First-principles data

* Ca3CrN4 (calcium chromium nitride) (space group Pmn2_1): r2SCAN meta-GGA electric field gradient (EFG) Vzz at chromium nuclei 3.59 ×10²¹ V/m², ηQ(Cr) 0.50, Cr quadrupolar coupling magnitude 13.0 MHz, highest Cr NQR frequency 6.78 MHz
* CsIF8 (space group P4/nmm): r2SCAN meta-GGA electric field gradient (EFG) Vzz at cesium nuclei 6.64 ×10²¹ V/m², ηQ(Cs) 0.00, Cs quadrupolar coupling magnitude 0.551 MHz, highest Cs NQR frequency 0.118 MHz, electric field gradient (EFG) Vzz at iodine nuclei 3.14 ×10²¹ V/m², ηQ(I) 0.00
* Cs2UO2F4 (space group C2/m): r2SCAN meta-GGA electric field gradient (EFG) Vzz at cesium nuclei -2.67 ×10²¹ V/m², ηQ(Cs) 0.59, Cs quadrupolar coupling magnitude 0.222 MHz, highest Cs NQR frequency 0.046 MHz, electric field gradient (EFG) Vzz at uranium nuclei 83.6 ×10²¹ V/m², ηQ(U) 0.50
* Nb-W-Cr compound NbW4Cr (space group P4/mmm): r2SCAN meta-GGA electric field gradient (EFG) Vzz at niobium nuclei 3.30 ×10²¹ V/m², ηQ(Nb) 0.00, Nb quadrupolar coupling magnitude 25.5 MHz, highest Nb NQR frequency 4.26 MHz, electric field gradient (EFG) Vzz at chromium nuclei -1.63 ×10²¹ V/m², ηQ(Cr) 0.00
* C30H26MnN4O4S2 (space group P-1): r2SCAN+rVV10 electric field gradient (EFG) Vzz at manganese nuclei 8.86 ×10²¹ V/m², ηQ(Mn) 0.31, Mn quadrupolar coupling magnitude 70.7 MHz, highest Mn NQR frequency 20.8 MHz, electric field gradient (EFG) Vzz at sulfur nuclei 20.5 ×10²¹ V/m², ηQ(S) 0.03
* SrV2O6 (strontium vanadium oxide) (space group Pnma): r2SCAN meta-GGA electric field gradient (EFG) Vzz at strontium nuclei -4.19 ×10²¹ V/m², ηQ(Sr) 0.50, Sr quadrupolar coupling magnitude 30.9 MHz, highest Sr NQR frequency 5.05 MHz
* PuZrN2Te (space group P2_1/m): r2SCAN meta-GGA electric field gradient (EFG) Vzz at zirconium nuclei 10.8 ×10²¹ V/m², ηQ(Zr) 0.51, Zr quadrupolar coupling magnitude 45.9 MHz, highest Zr NQR frequency 13.2 MHz, electric field gradient (EFG) Vzz at tellurium nuclei 3.05 ×10²¹ V/m², ηQ(Te) 0.85
* Co-In compound CoIn3 (space group Pnma): r2SCAN meta-GGA electric field gradient (EFG) Vzz at cobalt nuclei -2.42 ×10²¹ V/m², ηQ(Co) 0.67, Co quadrupolar coupling magnitude 24.5 MHz, highest Co NQR frequency 5.01 MHz
* Ba3RhPt6B2 (barium rhodium platinum boride) (space group R-3m): r2SCAN meta-GGA electric field gradient (EFG) Vzz at rhodium nuclei -7.84 ×10²¹ V/m², ηQ(Rh) 0.00, ηQ(B) 0.00
* C7H14ClN10O6Pr (space group P-1): r2SCAN+rVV10 electric field gradient (EFG) Vzz at chlorine nuclei -3.57 ×10²¹ V/m², ηQ(Cl) 0.97, Cl quadrupolar coupling magnitude 7.06 MHz, highest Cl NQR frequency 4.05 MHz
* LaPtCuIn5 (space group Imm2): r2SCAN meta-GGA electric field gradient (EFG) Vzz at lanthanum nuclei 11.6 ×10²¹ V/m², ηQ(La) 0.03, La quadrupolar coupling magnitude 57.6 MHz, highest La NQR frequency 12.3 MHz, electric field gradient (EFG) Vzz at copper nuclei 1.63 ×10²¹ V/m², ηQ(Cu) 0.60
* K2TeF6 (space group P31c): r2SCAN meta-GGA electric field gradient (EFG) Vzz at tellurium nuclei -26.9 ×10²¹ V/m², ηQ(Te) 0.00